Compound	Space group	Case	Method	Onset of empty d states above EC in HSE06-based G0W0 [eV]
CaMn2Sb2	#164	start: HSE06	spin-polarised G0W0 from HSE06	0.00